DFT results

Formula; Space group; System; Theory; Remark; Result
BaTi2O5 (BT2); Pnma; F dopant on an O site, Wyckoff site 4c, atomic coordinates 0.1, 0.25, 0.92; r²SCAN with HSE06 band edges; further charges may be stable; "E(+/0) - E_VBM 3.83 eV; donor ionization energy (+/0) 0.70 eV"
LaMgO6TlW; P2_1/m; -; HSE06; -; ΔEf -2.48 eV atom⁻¹
amorphous Si-doped HfO2 (12 cation % Si); -; -; r²SCAN+rVV10; a learned potential made the glass; "ε∞ 4.15; total static dielectric constant 17.7"
CdCl2F2Rb2; I4/mmm; 4.5 GPa; r2SCAN; -; "softest optical mode frequency at q = 0 (negative if unstable) 61.00 cm^-1; one-third of the trace of the high-frequency dielectric tensor 2.644; static refractive index n(0) averaged over directions 1.626; extraordinary minus ordinary refractive index 0.059"
F5GaSn; C2/c; -; HSE06; -; calculated VBM–CBM gap 4.96 eV
amorphous Zr78Ta22 oxide; -; -; r²SCAN+rVV10; a learned potential made the glass; "density 6.144 g cm⁻³; E 119.978 GPa; average number of nearest neighbors per cation 6.337; avg. bond length 2.095 Å; formation energy E_f -3.505 eV atom⁻¹"
Zn2GaPN4; I-4; -; r2SCAN; -; "mean on-site force constant Φii of Zn 167 N/m; mean on-site force constant Φii of Ga 314 N/m; mean on-site force constant Φii of P 689 N/m; mean on-site force constant Φii of N 358 N/m"
C16H30N2O4; C2; -; r²SCAN with spin–orbit coupling; -; "SOC-induced valence-band spin splitting 1 meV; spin splitting ΔCB 0.00 meV"
Fe2Al3Si3; P21/c; at 300 K; r2SCAN; "metallic, and in good metals electrons carry most of the heat; the lattice part leaves out scattering by electrons, so may be too high"; "lattice contribution to the thermal conductivity 2.5 W/mK; isotopically pure κph 2.5 W/mK; polycrystalline lattice thermal conductivity (100 nm grain size) 2.0 W/mK; thermal diffusivity α (lattice only) 0.92 mm²/s; CV per unit volume 2.70 MJ/(m³ K); mode-heat-capacity-weighted average anharmonic linewidth as a percentage of frequency 2.6"
Li2TiSiO5 (lithium titanosilicate); P4/nmm; -; HSE06; -; "optical permittivity ε_opt 3.20; index of refraction (n) 1.79; birefringence Δn 0.032; sub-bandgap reflectance 0.080; αe 9.16 Å³ per formula unit"
Ir2Zn3; C2/m; -; r2SCAN; -; "dNN(Zn–Zn) 2.53 Å; minimum Ir–Zn interatomic distance 2.59 Å"
α-Al2O3; R-3c; Ge on Al's site next to Mg on Al's site; HSE06; -; "binding energy of the complex (p-type limit, EF = Ev, positive means attraction) -0.18 eV; binding energy of the complex (EF = Ev + Eg/2, positive means attraction) 0.60 eV; binding energy of the complex (neutral defects, positive means attraction) 5.85 eV"
RbAuF4 (rubidium tetrafluoroaurate(III)); I4/mcm; -; r2SCAN; -; "mean Bader charge on rubidium atoms 0.93 e; mean Bader charge on gold atoms 1.54 e; mean Bader charge on fluorine atoms -0.62 e"
MoSc; Imma; -; r2SCAN; -; "average Bader volume of Sc 12.2 Å3; average Bader volume of Mo 26.2 Å3"
ordered Cd0.4Zn0.6Te; I-4m2; -; PET-OMat-S (machine-learned potential); without LO-TO splitting; maximum zone-center phonon frequency (no LO-TO splitting) 183 cm^-1
AuBaZn2; Cmcm; -; r2SCAN; -; "volume-normalised absorption cross-section of a small spherical particle in water over 400–700 nm 23 μm²/μm³; volume-normalised absorption cross-section of a small spherical particle in water over 700–1350 nm 5.7 μm²/μm³"
CaLaCu2; Amm2; -; r2SCAN; -; "elastic tensor component C44 16.5 GPa; elastic tensor component C55 22.5 GPa; elastic tensor component C66 15.1 GPa"
As2CuGa3Te2; P-4m2; -; r²SCAN+rVV10 and r²SCAN; -; Tr(ε∞)/3 12.24
K2PmScSe4; P2/m; -; r²SCAN+rVV10 shifted to the HSE06 gap; 4f levels left out; "calculated excess of the optical onset over the energy gap 0.72 eV; direct absorption onset at α = 10 μm⁻¹ 3.23 eV; 589 nm absorption coefficient due to k-conserving transitions 0.00 per μm; η_max of an ideal 0.5 μm thick solar cell (direct transitions only) 3.4 %"
AsHfSe; Immm; -; r2SCAN; -; resistivity–mean free path product along the worst axis 230 ×10⁻¹⁶ Ω m²
AuCu4; I4/m; -; r2SCAN; -; near-Fermi-level density of states (DOS, window half-width ≈ 0.2 eV) 0.282 states/eV per atom
HgZnS2; P-4m2; holes; HSE06 with spin–orbit coupling; -; largest ratio of power factor to scattering time at 600 K with a thermopower of at least 100 μV/K in magnitude 30 ×10¹⁰ W/(m K² s)
BaF6Mg2; P4/mmm; (100) surface, Mg2F4-terminated, with BaF2 beneath, from the bulk band edges; r2SCAN; -; surface electron affinity χ 0.30 eV
FeI4Na; I-4; -; r²SCAN+U+rVV10; -; "DOS effective mass md* of the conduction band 15 m₀; effective conduction band density of states (300 K) 1.4e+21 per cm³; energy distance to the next-lowest conduction band with the same spin orientation 0.00 eV; effective mass of a hole (m*h) 4.7 m₀; density of states effective mass of holes 7.4 m₀; effective density of states in the valence band at room temperature 5.1e+20 per cm³"